[r²SCAN] trigonal Pt2LaCaAs2 in P-3m1, trigonal: electronic density of states at the Fermi level N(E_F) = 0.22 per eV per atom
[r2SCAN+rVV10] triclinic C11H14N3O5P in P-1, triclinic: avg. Bader vol. (C) = 9.5 Å3, avg. Bader vol. (H) = 5.7 Å3, avg. Bader vol. (P) = 3.7 Å3, avg. Bader vol. (O) = 16.0 Å3, avg. Bader vol. (N) = 14.9 Å3
[r2SCAN with HSE06 band edges] orthorhombic ZnMg3O4 in Pmmm, orthorhombic, oxygen interstitial (O_i), in the growth environment that most promotes this defect: E_form (E_F at midgap) = 3.57 eV
[PET-OMat-S (machine-learned potential)] tetragonal AlZr6In in P4/mmm, tetragonal: G_H = 46.93 GPa, E_Hill = 120.5 GPa, elastic modulus C11 = 135.9 GPa, elastic modulus C12 = 74.74 GPa, elastic modulus C13 = 71.13 GPa, elastic modulus C33 = 131.5 GPa
[r2SCAN+rVV10] orthorhombic PdYGeSi(001) surface in Cmcm, orthorhombic: work function Φ = 4.13 eV
[r²SCAN] rhombohedral SnCu4P10 in R3m, rhombohedral: electronic contribution to the dielectric constant = 14.3, ionic part of the relative permittivity = 1.67, n = 3.78, Δn = 0.144, sub-gap reflectivity R = 0.338, α_e = 52.9 Å³ per formula unit
[r²SCAN] tetragonal AgLaCa2F8(112) surface in I4/mmm, tetragonal: specific surface energy = 0.46 J m-2
[r²SCAN] monoclinic CoY4Se2S in P2/m, monoclinic: average Y Bader charge = 1.68 e, average Co Bader charge = -2.15 e, average Se Bader charge = -1.49 e, average S Bader charge = -1.60 e
[r2SCAN+rVV10 shifted to the HSE06 gap] monoclinic Bi2Ba2O2S3 in C2/m, monoclinic: long-wavelength refractive index = 2.68, electronic contribution to the dielectric constant = 7.19, refractive index at 589 nm = 3.00, optical birefringence (λ → ∞) = 0.657, Δn(589 nm) = 0.967, direct absorption edge (α = 1 μm⁻¹) = 2.37 eV
[r2SCAN with HSE06 band edges] α-FeSi2 contact to 6H-SiC (000-1) (remark: this method failed its lab check): n-type Schottky barrier height = 0.91 eV, p-type Schottky barrier height = 1.99 eV
[r2SCAN+rVV10] triclinic BC20BrF14 in P-1, triclinic: V_zz at the B nucleus = 3.50 ×10²¹ V/m², electric field gradient asymmetry η at the boron nucleus = 0.55, abs(C_Q) for B = 3.44 MHz, position of the highest-frequency peak in the boron NQR spectrum = 1.80 MHz, V_zz at the Br nucleus = 40.6 ×10²¹ V/m², electric field gradient asymmetry η at the bromine nucleus = 0.70
[r²SCAN] orthorhombic AuPd4Co in Pmmm, orthorhombic: Co 3d partial density of states at the Fermi level per eV per Co atom = 0.86, Pd 4d partial density of states at the Fermi level per eV per Pd atom = 0.58, Au 5d partial density of states at the Fermi level per eV per Au atom = 0.22
[r²SCAN] tetragonal RuNiCaB2 in I-4m2, tetragonal: volume-normalised absorption cross-section of a small spherical particle in water over 400–700 nm = 18 μm²/μm³, volume-normalised absorption cross-section of a small spherical particle in water over 700–1350 nm = 6.3 μm²/μm³
[HSE] tetragonal SnY2Ge2 in P4/mbm, tetragonal: calculated VBM–CBM gap = 0.00 eV
[r²SCAN] triclinic Sr16Cu8O40BC7 in P1, triclinic: E_f = -2.24 eV atom⁻¹
[r²SCAN] trigonal Ni2Fe7 in P-3m1, trigonal, (0001) in-plane biaxial strain of +3.6%: volume = 12.2 Å^3/atom
[r2SCAN + SOC] tetragonal GaCo2Mg2 in P4/mbm, tetragonal: anisotropy constant K = 0.15 MJ/m³, magnetic anisotropy ΔE = 0.035 meV per magnetic atom
[r²SCAN] monoclinic TaBa2N3(010) surface in C2/c, monoclinic: specific surface energy = 0.53 J m-2
[r²SCAN] orthorhombic TiPS in Immm, orthorhombic: Ti 3d orbital occupancy per atom = 2.8, band center ε_3d − E_F of occupied Ti states = -2.54 eV, P 3p orbital occupancy per atom = 3.6, band center ε_3p − E_F of occupied P states = -3.55 eV, S 3p orbital occupancy per atom = 4.5, band center ε_3p − E_F of occupied S states = -3.46 eV
[r2SCAN, quasi-harmonic to first order] rhombohedral Hf7Ca2O16 in R-3, rhombohedral: average linear CTE at 300 K (r2SCAN) = 7.4 ppm/°C, mean linear CTE (300–1000 K, r2SCAN) = 8.6 ppm/°C, thermodynamic Gruneisen parameter γ_th at T = 300 K from the r2SCAN meta-GGA = 1.61, constant-volume thermal pressure coefficient at 300 K from the r2SCAN functional = 4.22 MPa/K
[HLE17] tetragonal Ti2CaSrN4 in P4mm, tetragonal: calculated minimum direct energy gap = 1.074 eV
[r2SCAN+rVV10] orthorhombic BiBa7Se5 in Cmcm, orthorhombic: electron population outside the atomic regions per formula unit = 0.18
[r²SCAN] Zr2TiNi4As4 in Pm: electronic density of states at the Fermi level N(E_F) = 0.24 per eV per atom
[r2SCAN+rVV10] monoclinic CsRbO2Cl in Cm, monoclinic: calculated direct gap E_g^dir = 0.99 eV
[r²SCAN] tetragonal CuTiP2 in P4/nmm, tetragonal: G-modulus = 71.7 GPa, tensile modulus = 183 GPa, ν = 0.28, crystallographic density D_x = 5.30 g/cm³, modulus of hydrostatic compression = 137 GPa, universal elastic anisotropy (A_U) = 0.05
[r²SCAN] Sr2Rh12P7 in P-3: E_f = -0.90 eV atom⁻¹
[r²SCAN] TiNi14Al in P4/mmm: electronic density of states at the Fermi level N(E_F) = 1.08 per eV per atom
[r2SCAN+D3(BJ)-ATM] monoclinic ZnNaRbS2 in C2/c, monoclinic: electron band mass = 0.28 m₀
[r²SCAN] orthorhombic holmium orthoferrite: energy lowering from the trial's own spin structure to the most stable one found, whether collinear or non-collinear = 0.0 meV per magnetic atom, stabilisation energy of non-collinear magnetic order at fixed crystal structure = 0.0 meV per magnetic atom, energy gain of noncollinear order over the lowest collinear state = 0.0 meV per magnetic atom, stabilisation energy of non-coplanar magnetic order with respect to the lowest-energy planar or collinear order = 0.0 meV per magnetic atom, E_FM − E_min (minimum over collinear and non-collinear orders) = 280.1 meV per magnetic atom
[r2SCAN with the gap of HSE06, with independent particles] Cu2MgSiSe4 in Pmn21: maximum refractive index over all polarization directions at a wavelength of 1310 nm = 2.58
[r2SCAN shifted to the HSE06 gap] monoclinic GaBiO3 in Cm, monoclinic: long-wavelength refractive index = 2.22, electronic contribution to the dielectric constant = 4.91, refractive index at 589 nm = 2.29, optical birefringence (λ → ∞) = 0.125, Δn(589 nm) = 0.146, Abbe number = 23
[r2SCAN+rVV10] hexagonal Bi2RhLa6 in P-62m, hexagonal: plasma frequency ω_p = 1.62 eV, v_F,rms = 1.96 ×10⁵ m/s, ρ·λ = 40.3 ×10⁻¹⁶ Ω m², lowest plasma frequency ω_p = 1.48 eV, plasma frequency along the direction where it is highest = 1.88 eV, ρλ product along the best axis = 30.7 ×10⁻¹⁶ Ω m²